Calculated properties

crystal & symmetry & functional & result & expt. \\
\hline
ZrTi3N4 & Pm-3m & r²SCAN & electron phonon coupling lambda 0.90; three lowest branches share of lambda 37 %; superconducting temperature 15 K; superconducting temperature anisotropic 15 K; superconducting temperature by McMillan's formula 16 K; superconducting temperature by Allen and Dynes formula 17 K & - \\
Fe3Al2Si4 & Cmcm & r²SCAN & electron phonon coupling lambda 0.18; three lowest branches share of lambda 13 %; superconducting temperature 0.00 K; superconducting temperature anisotropic 0.00 K; Sommerfeld coefficient with phonon enhancement 4.1 mJ/(K² mol of formula units); states of both spins at Fermi level 0.16 per eV per atom & - \\
rock-salt HfN & Fm-3m & r²SCAN & electron phonon coupling lambda 0.96; three lowest branches share of lambda 72 %; superconducting temperature 13 K; superconducting temperature anisotropic 14 K; superconducting temperature by McMillan's formula 14 K; superconducting temperature by Allen and Dynes formula 15 K & superconducting temperature = 6.2 K \\
A15 Mo3Al & - & r²SCAN & electron phonon coupling lambda 0.33; three lowest branches share of lambda 10 %; superconducting temperature 0.00 K; superconducting temperature anisotropic 0.00 K; Sommerfeld coefficient with phonon enhancement 5.1 mJ/(K² mol of formula units); states of both spins at Fermi level 0.41 per eV per atom & superconducting temperature = 0.58 K (A15, highest reported, composition may deviate from 3:1) \\
Ti8CN7 & Fm-3m & r²SCAN & electron phonon coupling lambda 0.63; three lowest branches share of lambda 13 %; superconducting temperature 7.4 K; superconducting temperature anisotropic 7.8 K; superconducting temperature by McMillan's formula 8.2 K; superconducting temperature by Allen and Dynes formula 8.4 K & - \\
Sc2Pt & Pnma & PBEsol + spin-orbit coupling & electron phonon coupling lambda 0.50; three lowest branches share of lambda 23 %; superconducting temperature 0.85 K; superconducting temperature anisotropic 0.98 K; superconducting temperature by McMillan's formula 1.0 K; superconducting temperature by Allen and Dynes formula 1.1 K & - \\
ScZr2Ru4Ga & R-3m & r²SCAN & electron phonon coupling lambda 0.23; three lowest branches share of lambda 26 %; superconducting temperature 0.00 K; superconducting temperature anisotropic 0.00 K; Sommerfeld coefficient with phonon enhancement 11 mJ/(K² mol of formula units); states of both spins at Fermi level 0.46 per eV per atom & - \\
SrLa2Ag3 & P4/mmm & r²SCAN & electron phonon coupling lambda 0.59; three lowest branches share of lambda 37 %; superconducting temperature 0.99 K; superconducting temperature anisotropic 1.0 K; superconducting temperature by McMillan's formula 1.1 K; superconducting temperature by Allen and Dynes formula 1.2 K & - \\
Zr5CSb3 & P63/mcm & PBEsol + spin-orbit coupling & electron phonon coupling lambda 0.60; three lowest branches share of lambda 6 %; superconducting temperature 3.1 K; superconducting temperature anisotropic 3.6 K; superconducting temperature by McMillan's formula 3.5 K; superconducting temperature by Allen and Dynes formula 3.6 K & - \\
SrAu2 & Imma & PBEsol + spin-orbit coupling & electron phonon coupling lambda 0.24; three lowest branches share of lambda 27 %; superconducting temperature 0.00 K; superconducting temperature anisotropic 0.00 K; Sommerfeld coefficient with phonon enhancement 2.8 mJ/(K² mol of formula units); states of both spins at Fermi level 0.32 per eV per atom & - \\
Sc3Se4 & Cmmm & r²SCAN & electron phonon coupling lambda 0.23; three lowest branches share of lambda 9 %; superconducting temperature 0.00 K; superconducting temperature anisotropic 0.22 K; Sommerfeld coefficient with phonon enhancement 5.9 mJ/(K² mol of formula units); states of both spins at Fermi level 0.29 per eV per atom & - \\
Au2InGa2 & P63/mmc & r²SCAN & electron phonon coupling lambda 0.46; three lowest branches share of lambda 27 %; superconducting temperature 0.40 K; superconducting temperature anisotropic 0.40 K; superconducting temperature by McMillan's formula 0.50 K; superconducting temperature by Allen and Dynes formula 0.51 K & - \\
HfZnGaAl & Pmmm & PBEsol + spin-orbit coupling & electron phonon coupling lambda 0.21; three lowest branches share of lambda 31 %; superconducting temperature 0.00 K; superconducting temperature anisotropic 0.00 K; Sommerfeld coefficient with phonon enhancement 2.8 mJ/(K² mol of formula units); states of both spins at Fermi level 0.24 per eV per atom & - \\
Nb2Ge & I4/mcm & r²SCAN & electron phonon coupling lambda 0.72; three lowest branches share of lambda 37 %; superconducting temperature 5.3 K; superconducting temperature anisotropic 6.5 K; superconducting temperature by McMillan's formula 5.6 K; superconducting temperature by Allen and Dynes formula 5.8 K & Nb2Ge (phase not stated): superconducting temperature = 1.9 K \\
B2 ScIr & Pm-3m & r²SCAN & electron phonon coupling lambda 0.04; three lowest branches share of lambda 55 %; superconducting temperature 0.00 K; superconducting temperature anisotropic 0.00 K; Sommerfeld coefficient with phonon enhancement 0.82 mJ/(K² mol of formula units); states of both spins at Fermi level 0.17 per eV per atom & - \\
Ti7TaC8 & Fm-3m & PBEsol + spin-orbit coupling & electron phonon coupling lambda 0.29; three lowest branches share of lambda 11 %; superconducting temperature 0.00 K; superconducting temperature anisotropic 0.00 K; Sommerfeld coefficient with phonon enhancement 9.2 mJ/(K² mol of formula units); states of both spins at Fermi level 0.19 per eV per atom & - \\